## Na₂NiCrF₇ in #74
r²SCAN+U results
electrons per atom (filled shells, Ni 3d): 8.1
band centre from the valence band top (filled shells, Ni 3d): -1.88 eV
electrons per atom (filled shells, Cr 3d): 3.9
band centre from the valence band top (filled shells, Cr 3d): -1.95 eV
electrons per atom (filled shells, F 2p): 5.7
band centre from the valence band top (filled shells, F 2p): -3.57 eV

## URuSn in #189
r²SCAN results
electrons per atom (filled shells, Sn 5s): 1.2
band centre from the Fermi level (filled shells, Sn 5s): -7.86 eV
electrons per atom (filled shells, Sn 5p): 2.5
band centre from the Fermi level (filled shells, Sn 5p): -3.00 eV

## BaAuSb in #109
r²SCAN+rVV10 results
electrons per atom (filled shells, Ba 5p): 6.0
band centre from the Fermi level (filled shells, Ba 5p): -13.90 eV
electrons per atom (filled shells, Au 5d): 9.8
band centre from the Fermi level (filled shells, Au 5d): -4.85 eV
electrons per atom (filled shells, Sb 5s): 1.8
band centre from the Fermi level (filled shells, Sb 5s): -9.44 eV

## C₈H₁₁N₉O₅ in #11
r²SCAN+rVV10 results
electrons per atom (filled shells, N 2p): 3.0
band centre from the valence band top (filled shells, N 2p): -4.76 eV

## Ba₂AuTe₂F₂ in #115
r²SCAN+rVV10 results
electrons per atom (filled shells, Ba 5p): 6.0
band centre from the Fermi level (filled shells, Ba 5p): -12.72 eV
electrons per atom (filled shells, Au 5d): 9.7
band centre from the Fermi level (filled shells, Au 5d): -4.32 eV
electrons per atom (filled shells, Te 5s): 1.9
band centre from the Fermi level (filled shells, Te 5s): -10.76 eV

## TlBi₂O₄Br in #123
r²SCAN results
electrons per atom (filled shells, Tl 6s): 0.8
band centre from the valence band top (filled shells, Tl 6s): -5.49 eV
electrons per atom (filled shells, Tl 6p): 0.7
band centre from the valence band top (filled shells, Tl 6p): -3.30 eV
electrons per atom (filled shells, Bi 6s): 1.7
band centre from the valence band top (filled shells, Bi 6s): -8.46 eV

## SrAuVTe₃ in #11
r²SCAN+rVV10 results
electrons per atom (filled shells, Au 5d): 9.8
band centre from the Fermi level (filled shells, Au 5d): -4.46 eV
electrons per atom (filled shells, V 3d): 3.8
band centre from the Fermi level (filled shells, V 3d): -1.26 eV
electrons per atom (filled shells, Te 5s): 1.8
band centre from the Fermi level (filled shells, Te 5s): -11.26 eV

## CuNiFeF6 in P42nm
r²SCAN+U results
electrons per atom (filled shells, Cu 3d): 9.2
band centre from the valence band top (filled shells, Cu 3d): -2.36 eV
electrons per atom (filled shells, Ni 3d): 8.1
band centre from the valence band top (filled shells, Ni 3d): -3.84 eV
electrons per atom (filled shells, Fe 3d): 6.0
band centre from the valence band top (filled shells, Fe 3d): -3.95 eV

## BeMnGa4Se8 in P-4
r²SCAN results
electrons per atom (filled shells, Mn 3d): 5.3
band centre from the valence band top (filled shells, Mn 3d): -2.50 eV
electrons per atom (filled shells, Ga 4s): 1.0
band centre from the valence band top (filled shells, Ga 4s): -7.04 eV
electrons per atom (filled shells, Ga 4p): 1.7
electrons per atom (filled shells, Se 4p): 4.5

## Mg₃MoH₆ in #148
r²SCAN results
electrons per atom (filled shells, Mo 4d): 6.4
band centre from the valence band top (filled shells, Mo 4d): -1.77 eV
electrons per atom (filled shells, H 1s): 1.4
band centre from the valence band top (filled shells, H 1s): -5.89 eV

## CaFe2O4 in Cmcm
r²SCAN+U results
electrons per atom (filled shells, Fe 3d): 5.7
band centre from the valence band top (filled shells, Fe 3d): -5.76 eV
electrons per atom (filled shells, O 2p): 5.2
band centre from the valence band top (filled shells, O 2p): -2.64 eV

## LaMg3Ge2 in C2/m
r²SCAN results
electrons per atom (filled shells, La 5d): 2.4
band centre from the Fermi level (filled shells, La 5d): -2.22 eV
electrons per atom (filled shells, La 4f): 0.2
band centre from the Fermi level (filled shells, La 4f): -1.66 eV
electrons per atom (filled shells, Ge 4s): 1.6
band centre from the Fermi level (filled shells, Ge 4s): -8.86 eV

## CuGa₂S₄ in #111
r²SCAN results
electrons per atom (filled shells, Cu 3d): 9.5
band centre from the Fermi level (filled shells, Cu 3d): -2.08 eV
electrons per atom (filled shells, Ga 4s): 1.0
band centre from the Fermi level (filled shells, Ga 4s): -7.77 eV
electrons per atom (filled shells, Ga 4p): 1.7
electrons per atom (filled shells, S 3p): 4.6

## NaCaAlF₆·H₂O in #15
r²SCAN results
electrons per atom (filled shells, F 2p): 5.7
band centre from the valence band top (filled shells, F 2p): -1.83 eV

## Sr₃Mg₂In₃ in #71
r²SCAN results
electrons per atom (filled shells, In 5s): 1.6
band centre from the Fermi level (filled shells, In 5s): -5.20 eV
electrons per atom (filled shells, In 5p): 3.1
band centre from the Fermi level (filled shells, In 5p): -1.43 eV

## C₁₄H₉ClN₄O₂ in #4
r²SCAN+rVV10 results
electrons per atom (filled shells, N 2p): 2.8
band centre from the valence band top (filled shells, N 2p): -5.43 eV
electrons per atom (filled shells, Cl 3p): 5.1
band centre from the valence band top (filled shells, Cl 3p): -3.03 eV